DFT results

Task: estimate the DFT (r2SCAN) result for Ag8Zn4Bi (I4/mmm).
Answer: mean Bader charge (Ag) -0.13 e, mean Bader charge (Zn) 0.22 e and mean Bader charge (Bi) 0.19 e

Q: What does r2SCAN+rVV10 give for a FeB-type ZrGe(001)/orthorhombic GeSe(100) junction?
A: The shortest distance across is 2.57 Å and the interface dipole is -0.10 eV.

Task: estimate the optB88-vdW result for Au2SnSb (R-3m, no. 166).
Answer: elastic Debye temperature 138.6 K

Q: What does DFT-PBEsol give for YLuO3 (Pnma) (+3% biaxial strain in the (001) plane)?
A: The static dielectric constant is 40.2.

Q: What does r2SCAN+rVV10 with HSE06 band edges give for Zn-site Li (Li_Zn) in MgZnSn2As4 (I-4, no. 82)?
A: The transition level above valence band (0/-1) is 0.02 eV and the transition level below conduction band (0/-1) is 0.95 eV.

Task: estimate the DFT (r2SCAN) result for Ca3La6BC2Ga3 (C2/m, no. 12).
Answer: mean distance from the Ga site to its 12 nearest neighbours 3.648 Å

Q: What does r2SCAN+U give for SrMoF5 (C2/c)?
A: The mean Bader charge (Sr) is 1.75 e, the mean Bader charge (Mo) is 2.19 e and the mean Bader charge (F) is -0.79 e.

Q: What does rVV10 give for TlIn3H4Se4 (P1, no. 1)?
A: The hole mass (harmonic mean over directions) is 1.699 m_e.

Q: What does DFT (r2SCAN) give for SrHfGeO5 (C2/c, no. 15)?
A: The computed band gap is 4.33 eV.

Task: estimate the r2SCAN+D3(BJ) result for BiPOS2 (P4/nmm, no. 129) (at 2 GPa).
Answer: volume 17.5 Å³ per atom

Task: estimate the r2SCAN+rVV10 result for AlWO4 (C2/m, no. 12).
Answer: formation energy -2.76 eV per atom

Q: What does r2SCAN+U give for LaCoB3O7 (Cmme, no. 67)?
A: The rms displacement along one axis at 298 K (La) is 0.068 Å, the rms displacement along one axis at 298 K (Co) is 0.062 Å, the rms displacement along one axis at 298 K (B) is 0.059 Å and the rms displacement along one axis at 298 K (O) is 0.064 Å.

Task: estimate the r2SCAN with spin–orbit coupling result for DyIrSi3 (I4mm, no. 107) (remark: The undoped crystal's own electrons and holes change the coefficient by 10 μV/K or more up to 10²¹ per cm³ at 300 K, up to 10²¹ at 600 K and up to 10²¹ at 900 K, and the second set's often at heavier doping and lower temperature too. Those values hang on the overlap, and on giving electrons and holes the same relaxation time. In the DFT code and without spin-orbit coupling, HSE06 gives these bands no gap).
Answer: undoped conductivity over relaxation time (a, 300 K) 340 ×10¹⁸ per Ω m s, undoped conductivity over relaxation time (a, 600 K) 340 ×10¹⁸ per Ω m s, undoped conductivity over relaxation time (a, 900 K) 350 ×10¹⁸ per Ω m s, undoped conductivity over relaxation time (c, 300 K) 340 ×10¹⁸ per Ω m s, undoped conductivity over relaxation time (c, 600 K) 340 ×10¹⁸ per Ω m s and undoped conductivity over relaxation time (c, 900 K) 340 ×10¹⁸ per Ω m s

Task: estimate the r2SCAN with spin–orbit coupling result for Co2MoGa (P4/mmm, no. 123).
Answer: orbital moments (spins along c, Co) 0.060 μB and orbital moments (spins along a, Co) 0.057 μB

Q: What does DFT (r2SCAN) give for Y4Ag3In2 (C2/m, no. 12)?
A: The unscreened plasma energy of free electrons is 2.72 eV, the least unscreened plasma energy over polarisations is 2.31 eV, the lowest plasmon is 11.75 eV, the plasmonic quality −ε1/ε2 at 633 nm is 0.10, the sunlight absorbed by an opaque piece is 44 % and the daylight through a 10 nm film is 28 %.

Task: estimate the DFT (r2SCAN) result for SmPd2Al3 (P6/mmm, no. 191).
Answer: vibrational free energy (50 K) 34 meV/atom, vibrational free energy (100 K) 30 meV/atom, vibrational free energy (200 K) 12 meV/atom, vibrational free energy (298 K) -16 meV/atom, vibrational free energy (600 K) -146 meV/atom and vibrational free energy (1000 K) -376 meV/atom

Q: What does r2SCAN with spin–orbit coupling give for Ti2FeIr9 (P4/mmm, no. 123)?
A: The orbital moments (spins along a, Ti) is 0.000 μB.

Q: What does DFT (r2SCAN) give for magnesium tetrafluoroborate (P-3m1, no. 164)?
A: The volume is 11.6 Å³ per atom.

Q: What does r2SCAN+rVV10 give for KTlCl4 (I41/a, no. 88)?
A: The nearest neighbours (Tl–Cl) is 2.46 Å and the nearest neighbours (K–Cl) is 3.14 Å.

Task: estimate the DFT (r2SCAN) result for the (102) surface of Cr9C7N2 (Amm2) (no spin).
Answer: surface energy 3.57 J/m²

Q: What does revTPSS give for Al2NP (R3m, no. 160) (at 5 GPa)?
A: The volume is 14.4 Å³ per atom.

Q: What does DFT (r2SCAN) give for Na2TeF6 (P-31m, no. 162)?
A: The volume is 14.4 Å³ per atom.

Task: estimate the r2SCAN+U result for Na2CoTiF8 (Cmmm, no. 65).
Answer: magnetic moment 0.00 μB per atom

Q: What does SG4 give for Ba4Cu (Pm-3m, no. 221)?
A: The lowest optical phonon at the zone centre (negative if imaginary) is 38.18 cm⁻¹.